Simulation summary

At the r²SCAN+rVV10 level, LaBr2Cl (P21/m) shows a volume of the conventional unit cell (Z = 2) of 233.8 Å³. According to r²SCAN+rVV10, Pt₃Rb₂Se₄ (#69) has a volume of the conventional unit cell of 959.4 Å³, a number of atoms in the cell of 36 and a volume per atom of 26.65 Å³. According to SevenNet-l3i5+D3(BJ) (machine-learned potential), AuO₂Rb (#12) has a volume of the conventional unit cell of 148.7 Å³ and a number of atoms in the cell of 8. According to r²SCAN+U, Fe₃NdO₉Sr₂ (#165) has a volume of the conventional unit cell of 346.2 Å³, a number of formula units Z of 2 and a volume per atom of 11.54 Å³. At the DFT-PBEsol level, AgCl₄K₃ (#65) shows a volume of the conventional unit cell (16 atoms) of 437.2 Å³ and a volume per atom of 27.33 Å³. At the DFT-r2SCAN level, As₂LuO₈Sc (#119) shows a volume of the conventional unit cell (24 atoms) of 289.7 Å³. According to DFT-r2SCAN, CuSc₆Te₂ (#189) has a volume of the conventional unit cell of 197.5 Å³ and a number of atoms in the cell of 9. According to DFT-PBEsol, Co₃RuSi₄ (#146) has a volume of the conventional unit cell (hexagonal axes, 24 atoms) of 269.5 Å³ and a volume per atom of 11.23 Å³. At the DFT-r2SCAN level, Cr₃In₂O₁₂ (#14) shows a volume of the conventional unit cell (68 atoms) of 1076 Å³. At the DFT-PBE level, Al₇In₂Ni₆ (#146) shows a volume of the conventional unit cell (hexagonal axes) of 666.8 Å³ and a number of atoms in the cell of 45. At the DFT (LDA) level, AgAl₅ (#47) shows a volume of the conventional unit cell of 95.26 Å³ and a number of atoms in the cell of 6. At the DFT-PBEsol level, BCo₃Ti (#221) shows a volume of the conventional unit cell (5 atoms) of 52.21 Å³. At the DFT-PBEsol level, AsCdPbSb (#9) shows a volume of the conventional unit cell of 519.6 Å³ and a number of formula units Z of 4. According to DFT-r2SCAN, Pr7TiNi8Bi8 (F-43m) has a volume of the conventional unit cell of 2282 Å³, a number of atoms in the cell of 96 and a volume per atom of 23.77 Å³. At the DFT-r2SCAN level, BGaP₂ (#115) shows a volume of the conventional unit cell of 62.58 Å³ and a number of atoms in the cell of 4. According to optB88-vdW, Cd8SSe3Te4 (C2/m) has a volume of the conventional unit cell (32 atoms) of 843.5 Å³ and a volume per atom of 26.36 Å³. According to DFT-PBEsol, layered hexagonal NSc has a volume of the conventional unit cell (4 atoms) of 52.52 Å³. According to r²SCAN0, δ-AlLiO₂ has a volume of the conventional unit cell (Z = 4) of 121.3 Å³. At the HSE06+D3 level, AlF₄Ga₃S₄ (#156) shows a volume of the conventional unit cell of 233.0 Å³ and a number of formula units Z of 1. According to r²SCAN+U+rVV10, Cl₄Cs₂I₂V (#71) has a volume of the conventional unit cell of 590.8 Å³, a number of formula units Z of 2 and a volume per atom of 32.82 Å³. At the BEEF-vdW level, CHfIn₂ (#194) shows a volume of the conventional unit cell of 151.7 Å³ and a number of atoms in the cell of 8. According to r²SCAN+rVV10, Ca₃Ge₄S₇ (#146) has a volume of the conventional unit cell (hexagonal axes, 42 atoms) of 926.5 Å³. According to rev-vdW-DF2, TaSn3Se8 (P2/m) has a volume of the conventional unit cell (Z = 1) of 307.7 Å³. According to HISS, NiRhTa (#194) has a volume of the conventional unit cell (Z = 2) of 81.34 Å³.